Computed values

Hf6ZnAl2 (space group P-62m) by DFT-r2SCAN → absorptive part of the interband relative permittivity at 3 eV 11, absorptive part of the interband relative permittivity at 5 eV 8.1
Ca2 P1 Pd1 (space group #11) by DFT-r2SCAN → absorptive part of the interband relative permittivity at 0.5 eV 12, absorptive part of the interband relative permittivity at 0.75 eV 3.1, absorptive part of the interband relative permittivity at 1 eV 4.1, absorptive part of the interband relative permittivity at 1.25 eV 8.9, absorptive part of the interband relative permittivity at 1.5 eV 10, absorptive part of the interband relative permittivity at 2 eV 12
Sr2IrAuAl4 (space group Amm2) by DFT-r2SCAN → absorptive part of the interband relative permittivity at 3 eV 9.7, absorptive part of the interband relative permittivity at 5 eV 5.2
Au1 La1 (space group #62) by DFT-r2SCAN → absorptive part of the interband relative permittivity at 0.5 eV 81, absorptive part of the interband relative permittivity at 0.75 eV 48, absorptive part of the interband relative permittivity at 1 eV 43, absorptive part of the interband relative permittivity at 1.25 eV 35, absorptive part of the interband relative permittivity at 1.5 eV 22, absorptive part of the interband relative permittivity at 2 eV 13
Cu4 In1 Ti3 (space group #123) by DFT-r2SCAN → absorptive part of the interband relative permittivity at 0.5 eV 46, absorptive part of the interband relative permittivity at 0.75 eV 39, absorptive part of the interband relative permittivity at 1 eV 33, absorptive part of the interband relative permittivity at 1.25 eV 25, absorptive part of the interband relative permittivity at 1.5 eV 20, absorptive part of the interband relative permittivity at 2 eV 15
Ir2 La6 Ni1 Rh1 (space group #146) by DFT-r2SCAN → absorptive part of the interband relative permittivity at 0.5 eV 53, absorptive part of the interband relative permittivity at 0.75 eV 38, absorptive part of the interband relative permittivity at 1 eV 35, absorptive part of the interband relative permittivity at 1.25 eV 28, absorptive part of the interband relative permittivity at 1.5 eV 21, absorptive part of the interband relative permittivity at 2 eV 16
Ir3 Pt3 Ti2 (space group #47) by DFT-r2SCAN → absorptive part of the interband relative permittivity at 0.5 eV 18, absorptive part of the interband relative permittivity at 0.75 eV 20, absorptive part of the interband relative permittivity at 1 eV 30, absorptive part of the interband relative permittivity at 1.25 eV 34, absorptive part of the interband relative permittivity at 1.5 eV 27, absorptive part of the interband relative permittivity at 2 eV 48
Cu1 Ru1 Zr2 (space group #123) by DFT-r2SCAN → absorptive part of the interband relative permittivity at 0.5 eV 47, absorptive part of the interband relative permittivity at 0.75 eV 37, absorptive part of the interband relative permittivity at 1 eV 24, absorptive part of the interband relative permittivity at 1.25 eV 29, absorptive part of the interband relative permittivity at 1.5 eV 23, absorptive part of the interband relative permittivity at 2 eV 21
Mg2 Pd5 Y1 (space group #139) by DFT-r2SCAN → absorptive part of the interband relative permittivity at 3 eV 13, absorptive part of the interband relative permittivity at 5 eV 6.0
La5 Mg1 S8 (space group #82) by DFT-r2SCAN → absorptive part of the interband relative permittivity at 0.5 eV 11, absorptive part of the interband relative permittivity at 0.75 eV 5.1, absorptive part of the interband relative permittivity at 1 eV 2.0, absorptive part of the interband relative permittivity at 1.25 eV 1.6, absorptive part of the interband relative permittivity at 1.5 eV 1.2, absorptive part of the interband relative permittivity at 2 eV 1.1
Hg1 O2 Rb6 (space group #162) by r2SCAN+rVV10 → absorptive part of the interband relative permittivity at 3 eV 1.4, absorptive part of the interband relative permittivity at 5 eV 2.0
Hf2 Pd1 W1 (space group #123) by DFT-r2SCAN → absorptive part of the interband relative permittivity at 0.5 eV 55, absorptive part of the interband relative permittivity at 0.75 eV 46, absorptive part of the interband relative permittivity at 1 eV 31, absorptive part of the interband relative permittivity at 1.25 eV 26, absorptive part of the interband relative permittivity at 1.5 eV 20, absorptive part of the interband relative permittivity at 2 eV 21
C1 Ru1 Sc2 Sn1 (space group #123) by DFT-r2SCAN → absorptive part of the interband relative permittivity at 0.5 eV 37, absorptive part of the interband relative permittivity at 0.75 eV 26, absorptive part of the interband relative permittivity at 1 eV 22, absorptive part of the interband relative permittivity at 1.25 eV 20, absorptive part of the interband relative permittivity at 1.5 eV 18, absorptive part of the interband relative permittivity at 2 eV 13
Ga4 Nd1 Ni1 (space group #63) by DFT-r2SCAN → absorptive part of the interband relative permittivity at 0.5 eV 88, absorptive part of the interband relative permittivity at 0.75 eV 55, absorptive part of the interband relative permittivity at 1 eV 40, absorptive part of the interband relative permittivity at 1.25 eV 36, absorptive part of the interband relative permittivity at 1.5 eV 32, absorptive part of the interband relative permittivity at 2 eV 26
Si4 W3 Y2 (space group #14) by DFT-r2SCAN → absorptive part of the interband relative permittivity at 0.5 eV 75, absorptive part of the interband relative permittivity at 0.75 eV 39, absorptive part of the interband relative permittivity at 1 eV 30, absorptive part of the interband relative permittivity at 1.25 eV 28, absorptive part of the interband relative permittivity at 1.5 eV 23, absorptive part of the interband relative permittivity at 2 eV 19
Mg2NiIn2 (space group Ibam) by DFT-r2SCAN → absorptive part of the interband relative permittivity at 3 eV 14, absorptive part of the interband relative permittivity at 5 eV 3.1
Ca4Rh2Ag (space group I4/mmm) by DFT-r2SCAN → absorptive part of the interband relative permittivity at 3 eV 6.6, absorptive part of the interband relative permittivity at 5 eV 4.0
CaAg2Sn2 (space group C2/m) by DFT-r2SCAN → absorptive part of the interband relative permittivity at 3 eV 10, absorptive part of the interband relative permittivity at 5 eV 5.7
C1 P3 Sc8 Te4 (space group #166) by DFT-r2SCAN → absorptive part of the interband relative permittivity at 0.5 eV 6.2, absorptive part of the interband relative permittivity at 0.75 eV 2.6, absorptive part of the interband relative permittivity at 1 eV 4.3, absorptive part of the interband relative permittivity at 1.25 eV 6.2, absorptive part of the interband relative permittivity at 1.5 eV 7.6, absorptive part of the interband relative permittivity at 2 eV 8.8
Dy2Ni12P7 (space group P-6) by DFT-r2SCAN → absorptive part of the interband relative permittivity at 0.5 eV 92, absorptive part of the interband relative permittivity at 0.75 eV 48, absorptive part of the interband relative permittivity at 1 eV 41, absorptive part of the interband relative permittivity at 1.25 eV 29, absorptive part of the interband relative permittivity at 1.5 eV 20, absorptive part of the interband relative permittivity at 2 eV 14
Pd5 Zn1 (space group #155) by DFT-r2SCAN → absorptive part of the interband relative permittivity at 3 eV 12, absorptive part of the interband relative permittivity at 5 eV 5.7
La2Cu3Ga (space group Fmmm) by DFT-r2SCAN → absorptive part of the interband relative permittivity at 3 eV 8.2, absorptive part of the interband relative permittivity at 5 eV 6.8
La6Ru2Sn (space group C2/m) by DFT-r2SCAN → absorptive part of the interband relative permittivity at 3 eV 16, absorptive part of the interband relative permittivity at 5 eV 7.1
Al1 Hf2 In1 (space group #123) by DFT-r2SCAN → absorptive part of the interband relative permittivity at 3 eV 15, absorptive part of the interband relative permittivity at 5 eV 11
Pd2Pt3Zn2 (space group C2/m) by DFT-r2SCAN → absorptive part of the interband relative permittivity at 3 eV 11, absorptive part of the interband relative permittivity at 5 eV 5.5
Al3 Pd2 Sr1 (space group #63) by DFT-r2SCAN → absorptive part of the interband relative permittivity at 0.5 eV 67, absorptive part of the interband relative permittivity at 0.75 eV 52, absorptive part of the interband relative permittivity at 1 eV 27, absorptive part of the interband relative permittivity at 1.25 eV 17, absorptive part of the interband relative permittivity at 1.5 eV 14, absorptive part of the interband relative permittivity at 2 eV 14
Ge3 In1 Ir4 Sr2 (space group #115) by DFT-r2SCAN → absorptive part of the interband relative permittivity at 0.5 eV 60, absorptive part of the interband relative permittivity at 0.75 eV 43, absorptive part of the interband relative permittivity at 1 eV 32, absorptive part of the interband relative permittivity at 1.25 eV 26, absorptive part of the interband relative permittivity at 1.5 eV 25, absorptive part of the interband relative permittivity at 2 eV 18
Fe1 Ga1 Pd1 Ti1 (space group #216) by DFT-r2SCAN → absorptive part of the interband relative permittivity at 0.5 eV 73, absorptive part of the interband relative permittivity at 0.75 eV 40, absorptive part of the interband relative permittivity at 1 eV 35, absorptive part of the interband relative permittivity at 1.25 eV 27, absorptive part of the interband relative permittivity at 1.5 eV 26, absorptive part of the interband relative permittivity at 2 eV 20
Sr4MgGa2 (space group R-3m) by DFT-r2SCAN → absorptive part of the interband relative permittivity at 3 eV 6.1, absorptive part of the interband relative permittivity at 5 eV 3.1
As1 O1 Ru1 Y1 (space group #129) by DFT-r2SCAN → absorptive part of the interband relative permittivity at 0.5 eV 3.6, absorptive part of the interband relative permittivity at 0.75 eV 4.9, absorptive part of the interband relative permittivity at 1 eV 4.8, absorptive part of the interband relative permittivity at 1.25 eV 4.9, absorptive part of the interband relative permittivity at 1.5 eV 4.2, absorptive part of the interband relative permittivity at 2 eV 14
La2 P3 Sc1 (space group #164) by DFT-r2SCAN → absorptive part of the interband relative permittivity at 3 eV 9.8, absorptive part of the interband relative permittivity at 5 eV 8.8
Ag1 In1 Ni1 Pd1 (space group #216) by DFT-r2SCAN → absorptive part of the interband relative permittivity at 3 eV 7.6, absorptive part of the interband relative permittivity at 5 eV 4.8